Calculated properties

| Formula | Symmetry | Functional | Result |
|---|---|---|---|
| AlAgSTe | R3m | PBEsol | conventional cell volume (hexagonal axes) 242.8 Å³; number of atoms in the cell 12 |
| Ni3GeSi2 | Pmm2 | LDA | unit-cell volume 137.4 Å³; number of formula units Z 2; volume per atom 11.45 Å³ |
| Ru3IrSr8 | Pm-3m | PET-OMat-S (machine-learned potential) | unit-cell volume 386.1 Å³; number of atoms in the cell 12; volume per atom 32.17 Å³ |
| CoAl | P213 | SevenNet-l3i5 (machine-learned potential) | volume of the unit cell 98.45 Å³; number of atoms in the cell 8; volume per atom 12.31 Å³ |
| Sr3SbI3 | Pm-3m | r²SCAN+rVV10 | unit cell volume (7 atoms) 292.5 Å³ |
| Co5Fe3 | Amm2 | SevenNet-l3i5 (machine-learned potential) | unit cell volume (Z = 2) 178.8 Å³; volume per atom 11.17 Å³ |
| PbAs2O6 | P-31m | MACE-MPA-0 (machine-learned potential) | cell volume (Z = 1) 119.9 Å³ |
| 4H-Ge | P63/mmc | GFN1-xTB (tight binding) | unit cell volume 195.1 Å³; number of atoms in the cell 8 |
| PtCo2Fe | P2/m | PBEsol | unit-cell volume (4 atoms) 48.43 Å³ |
| Co4WMoTi6 | I4/mmm | PBEsol | unit cell volume 326.6 Å³; number of formula units Z 2; volume per atom 13.61 Å³ |
| Mg4OF6 | P42/nmc | r2SCAN | conventional cell volume (Z = 2) 225.7 Å³ |
| HfO2 | Pbcn | r2SCAN | unit-cell volume 449.3 Å³; number of atoms in the cell 36 |
| W11OsO36 | P4mm | HSE06 | unit-cell volume (Z = 1) 663.8 Å³; volume per atom 13.83 Å³ |
| SiSSe | P3m1 | PET-MAD-S 1.6+D3(BJ) (machine-learned potential) | unit cell volume (3 atoms) 58.74 Å³; volume per atom 19.58 Å³ |
| ordered K0.5Na0.5CuMoN2 | P-42m | PET-OMAD-S (machine-learned potential) | cell volume 154.7 Å³; number of atoms in the cell 10; volume per atom 15.47 Å³ |
| MoGe | P213 | r2SCAN | unit cell volume (Z = 4) 122.8 Å³; volume per atom 15.35 Å³ |